Computed values

LaY2Ni2Au2 (space group #2); r2SCAN meta-GGA; average nearest-neighbor distance around Y (CN = 8) 3.039 angstrom